First-principles data

skutterudite cobalt triarsenide / r²SCAN / net magnetic moment: 0.00 μB per formula unit
Mn3Cd2O8 [C2/m] / r2SCAN+U (remark: the magnetic order is undecided) / magnetic moment per formula unit: 9.00 μB
Lu12Sb3AsO28 [C2/m] / r2SCANh / net magnetic moment: 0.00 μB per formula unit
Na2AgVSe4 [Pc] / r2SCAN+rVV10 / total spin moment: 0.00 μB/formula unit
La3Co2O7 [Cmcm] / r²SCAN / net magnetic moment: 0.00 μB per formula unit
Ga3Ru5 [Cmmm] / PBEsol (remark: another spin order may be lower) / net magnetic moment: 2.01 μB per formula unit
TaLi3S4 [P-43m] / PBE / total spin moment: 0.00 μB/formula unit
NiAgFe [I4mm] / LDA (VWN) (remark: another spin order may be lower) / net magnetic moment: 3.19 μB per formula unit
Cr5B3 [I4/mcm] / HSE06 / net moment: 6.42 μB/formula unit
lithium iron nitride [Cmce] / r²SCAN / total spin moment per formula unit: 0.00 μB
Ta3B4C [R-3m] / r²SCAN / total spin moment: 0.00 μB/formula unit
IrMn2O4 [P2/m] / PBEsol (remark: another spin order may be lower) / total magnetic moment per formula unit: 9.00 μB
Hg9O6Br2 [P-1] / r2SCAN+D4 / net magnetic moment: 0.00 μB/formula unit
NiPtCo4Fe4 [Amm2] / PBEsol (remark: another spin order may be lower) / magnetic moment per formula unit: 17.45 μB
NbTa3Ti [C2/m] / r²SCAN / magnetic moment per formula unit: 0.41 μB
MoWO6 [P4mm] / r2SCAN+D4 / total magnetic moment per formula unit: 0.00 μB